| formula | space group | case | method | remark | CBM effective mass [m0] | experiment |
|---|---|---|---|---|---|---|
| Pb4HgSe2Te3 | #160 | - | rev-vdW-DF2 | - | 0.17 | - |
| LiBa2CoH6 | #164 | - | r²SCAN | - | 1.00 | - |
| rutile SnO2 | #136 | +1.5% biaxial strain in the (100) plane | r²SCAN | - | 0.20 | unstrained SnO2 (P42/mnm): electron mass = 0.3 m_e (density-of-states) |
| Nd2MoO4(SeO3)2 | #2 | - | r²SCAN | - | 8.00 | - |
| Li7Nb8O24 | #1 | - | r²SCAN | - | 23.00 | - |
| C14H12Cl6Si2 | P-1 | at 0.5 GPa | HSE06+D3 | doubtful | 2.10 | - |
| Mg2TaWO6 | #146 | - | r2SCAN+U | - | 6.80 | - |
| La4O4Se2S | #38 | - | r²SCAN | - | 0.37 | - |
| Cs4BiPa3O12 | Im-3m | - | r²SCAN | - | 0.59 | - |
| FeGaCl5 | C2/c | - | r2SCAN+U+rVV10 | - | 9.60 | - |
| Na2SnTeO6 | #146 | - | PBEsol | - | 0.40 | - |
| K2SrCd2S4 | #12 | - | r2SCAN+rVV10 | - | 0.32 | - |
| C14H10BrN3O3 | #1 | - | r2SCAN+rVV10 | - | 10.00 | - |
| Na3AgI3Br | #221 | - | PBEsol | - | 0.21 | - |
| RbMg4As3 | P4/mmm | on the lattice of RbMg4Sb3 | PBEsol | - | 0.12 | - |
| K3WO(SH)S3 | #31 | - | r2SCAN+rVV10 | - | 2.60 | - |
| MgHg2S3 | #44 | - | r2SCAN+rVV10 | - | 0.14 | - |
| Bi2Sb2STe5 | R3m | - | rev-vdW-DF2 | doubtful: the gap is so narrow that the bands may be inverted | 0.16 | - |
| CaMg2ZnF8 | #65 | - | r²SCAN | - | 0.57 | - |
| Rb3AlSe3 | #12 | - | r2SCAN+rVV10 | - | 0.31 | - |
| In(NO3)3·5H2O | #15 | - | r2SCAN+rVV10 | - | 17.00 | - |
| Zn4SSe2Te | R3m | - | AK13 | - | 0.24 | - |
| LiCaP | #194 | - | LDA | - | 0.49 | - |
| Mg8SSe7 | P3m1 | -4.5% biaxial strain in the (0001) plane | vdW-DF-C09 | - | 0.20 | - |